tetragonal CrAlBiO₆ (space group P4₂nm) | r2SCAN shifted to the HSE06 gap | n(0): 2.42 | ε∞: 5.88 | optical constant n at 589 nm: 2.69 | birefringence in the long-wavelength limit: 0.082 | Δn at 589 nm: 0.132 | photon energy hν at the 1 per micron onset of direct absorption: 2.31 eV
LiInRh4O8 (space group F-43m) | r2SCAN+SOC (remark: The undoped crystal's own electrons and holes change the coefficient by 10 μV/K or more up to 10¹⁸ per cm³ at 600 K and up to 10²⁰ at 900 K, and the second set's often at heavier doping and lower temperature too. Those values, of which some even have their sign reversed, hang on the gap, and on giving electrons and holes the same relaxation time. r2SCAN usually makes a gap too narrow. HSE06 gives these bands a gap of 2.36 eV) | Seebeck coefficient at zero doping and 600 K with 1/τ(E) ∝ DOS(E): -786 μV/K | Seebeck coefficient at zero doping and 900 K with 1/τ(E) ∝ DOS(E): -520 μV/K
orthorhombic AgIrLa₃ (space group Pnma) | r2SCAN meta-GGA | number of 5d electrons per lanthanum atom in filled states: 2.2 | occupied La 5d band centre relative to EF: -1.92 eV | number of 4f electrons per lanthanum atom in filled states: 0.2 | occupied La 4f band centre relative to EF: -2.13 eV | number of 5d electrons per iridium atom in filled states: 7.9 | occupied Ir 5d band centre relative to EF: -2.93 eV
Na2ZnGeO4 (space group Pc) | r2SCAN meta-GGA | mean phonon frequency ⟨ω⟩ for Na atoms: 208 cm-1 | mean phonon frequency ⟨ω⟩ for Zn atoms: 187 cm-1 | mean phonon frequency ⟨ω⟩ for Ge atoms: 296 cm-1 | mean phonon frequency ⟨ω⟩ for O atoms: 447 cm-1
tetragonal Zn₄Ag₃Co (space group P4/mmm) | HSE06 hybrid DFT | DOS within ~0.2 eV of EF: 0.226 states/eV per atom
monoclinic C₁₄H₁₈Cl₂N₂Pt (space group P2₁/c) | r2SCAN+rVV10 | number of 2p electrons per carbon atom in filled states: 2.9 | DOS-weighted average of E − E_VBM over occupied C 2p states: -5.12 eV | number of 3p electrons per chlorine atom in filled states: 5.5 | DOS-weighted average of E − E_VBM over occupied Cl 3p states: -2.28 eV
hexagonal ordered W₀.₂₅Mo₀.₇₅Se₂ (space group P6̄m2) | r2SCAN and r2SCAN+rVV10 | frequency of the highest polar LO mode: 355 cm-1
tetragonal Cu₂BaO₂ (space group I4₁/amd), O monovacancy (V_O), in the growth environment that most promotes this defect | r2SCAN with HSE06 band edges (remark: further charges may be stable) | formation energy in the +1 charge state with the Fermi level at the valence band maximum: 1.42 eV | formation energy in the 0 charge state with the Fermi level at the valence band maximum: 2.32 eV